Computed values

[r²SCAN] barium niobium oxide (BaNb2O6) in Pbam, #55, 3d core orbital of barium, reference: barium, in space group 229: core-level-to-VBM binding energy difference = 777.96 eV, ΔBE = -2.54 eV, core-level shift excluding final-state screening = -4.49 eV, final-state relaxation component of ΔBE = 1.95 eV
[r2SCAN+rVV10] PuSnBr6 in C2/m: absolute local spin moment on Pu including SOC = 3.92 μB